r2SCAN meta-GGA gives a self-trapped electron in Na2Mg2NiH6 (space group Pnma) (remark: no self-trapped carrier was found) a trapping energy E$_{trap}$ of 0.00 eV.

r2SCAN meta-GGA gives a self-trapped electron in Cd$_{4}$OS$_{3}$ (space group Pmn2$_{1}$) (remark: no self-trapped carrier was found) a trapping energy E$_{trap}$ of 0.00 eV.

r2SCAN+rVV10 predicts that a self-trapped hole in C$_{16}$H$_{12}$N$_{2}$O$_{8}$ (space group P-1) has a trapping energy E$_{trap}$ of 0.11 eV, a trap level above the valence band edge of 0.31 eV and a lattice deformation energy of 0.20 eV.

r2SCAN meta-GGA predicts that a self-trapped electron in KGeH3 (space group P21/m) (remark: no self-trapped carrier was found) has a trapping energy E$_{trap}$ of 0.00 eV.

r2SCAN+rVV10 predicts that a self-trapped hole in Janus SnSeS (space group P3m1) has a trapping energy E$_{trap}$ of 0.06 eV, a trap level above the valence band edge of 0.50 eV and a lattice deformation energy of 0.44 eV.